[r2SCAN] Sc2RhPd (space group Fm-3m): Sc 3d contribution to N(EF) in states per eV per Sc atom = 0.47, Rh 4d contribution to N(EF) in states per eV per Rh atom = 0.37, Pd 4d contribution to N(EF) in states per eV per Pd atom = 0.22
[r2SCAN] YMg6Al (space group Amm2): Y 4d contribution to N(EF) in states per eV per Y atom = 1.39, Al 3p contribution to N(EF) in states per eV per Al atom = 0.55
[r²SCAN+rVV10] BaNi4Bi12 (space group Im-3): Ba 5d contribution to N(EF) in states per eV per Ba atom = 0.36, Ni 3d contribution to N(EF) in states per eV per Ni atom = 0.76, Bi 6s contribution to N(EF) in states per eV per Bi atom = 0.076, Bi 6p contribution to N(EF) in states per eV per Bi atom = 0.48
[r2SCAN] Mg4PdGa2 (space group Cmmm): Pd 4d contribution to N(EF) in states per eV per Pd atom = 0.17, Ga 4s contribution to N(EF) in states per eV per Ga atom = 0.084, Ga 4p contribution to N(EF) in states per eV per Ga atom = 0.44
[r2SCAN] TmPtP (space group P-6m2): Tm 5d contribution to N(EF) in states per eV per Tm atom = 0.48, Pt 5d contribution to N(EF) in states per eV per Pt atom = 0.17, P 3p contribution to N(EF) in states per eV per P atom = 0.19
[r2SCAN] V4W3Al (space group Pmmm): V 3d contribution to N(EF) in states per eV per V atom = 0.74, W 5d contribution to N(EF) in states per eV per W atom = 0.36, Al 3p contribution to N(EF) in states per eV per Al atom = 0.23
[r2SCAN] GdNi2Hg (space group Pmma): Gd 5d contribution to N(EF) in states per eV per Gd atom = 0.63, Gd 4f contribution to N(EF) in states per eV per Gd atom = 0.037, Ni 3d contribution to N(EF) in states per eV per Ni atom = 0.63, Hg 5d contribution to N(EF) in states per eV per Hg atom = 0.027
[r2SCAN] TiVH4 (space group P4/mmm): Ti 3d contribution to N(EF) in states per eV per Ti atom = 0.81, V 3d contribution to N(EF) in states per eV per V atom = 0.70, H 1s contribution to N(EF) in states per eV per H atom = 0.002
[r2SCAN] CrMn6Ge6 (space group P6/mmm): Cr 3d contribution to N(EF) in states per eV per Cr atom = 0.54, Mn 3d contribution to N(EF) in states per eV per Mn atom = 0.45, Ge 4s contribution to N(EF) in states per eV per Ge atom = 0.016, Ge 4p contribution to N(EF) in states per eV per Ge atom = 0.15
[r2SCAN] NbVRh2 (space group P4/mmm): Nb 4d contribution to N(EF) in states per eV per Nb atom = 0.77, V 3d contribution to N(EF) in states per eV per V atom = 1.16, Rh 4d contribution to N(EF) in states per eV per Rh atom = 0.36
[r2SCAN] Pr21Fe8C12Bi7 (space group Fm-3m): Pr 5d contribution to N(EF) in states per eV per Pr atom = 0.59, Fe 3d contribution to N(EF) in states per eV per Fe atom = 0.49, C 2p contribution to N(EF) in states per eV per C atom = 0.094, Bi 6s contribution to N(EF) in states per eV per Bi atom = 0.003, Bi 6p contribution to N(EF) in states per eV per Bi atom = 0.081
[r2SCAN] Hf2Au6In (space group C2/m): Hf 5d contribution to N(EF) in states per eV per Hf atom = 0.50, Au 5d contribution to N(EF) in states per eV per Au atom = 0.048, In 5s contribution to N(EF) in states per eV per In atom = 0.056, In 5p contribution to N(EF) in states per eV per In atom = 0.13